TlMo3O8 (C2/m, no. 12) | r2SCAN+U | net moment per formula unit: 0.00 μB
BaSr3Sc2Ta2O12 (Pn-3, no. 201) | DFT (r2SCAN) | net moment per formula unit: 0.00 μB